DFT results

## RbBa(NH2)3 in C2/c
r2SCAN shifted to the HSE06 gap results
index of refraction along b at a wavelength of 589 nm: 1.66
principal refractive index at 589 nm (12° from a): 1.68
refractive index (589 nm, 10° from c): 1.73

## PtSnS₄ in C2/m, at a temperature of 600 K
r2SCAN+rVV10 results
median mean free path Λ of thermal energy carriers: 58 nm
median group velocity of heat-carrying phonons: 3.1 km s⁻¹
median relaxation time of heat-carrying phonons: 15 ps

## CaMgHgF₆ in P4₂nm
r2SCAN meta-GGA results
calculated electronic band gap: 3.61 eV

## La₆RhPd₅ in Immm
r2SCAN meta-GGA results
real part of the relative permittivity at 633 nm: 4.4
ε″(633 nm): 20